Simulation summary

TiCoAl (Cmcm)
functional: SevenNet-0 (machine-learned potential)
cell volume: 163.5 Å³
number of formula units Z: 4
volume per atom: 13.62 Å³

In5P3As2 (Imm2)
functional: PET-OMAD-S+D3(BJ) (machine-learned potential)
unit-cell volume: 514.3 Å³
number of formula units Z: 2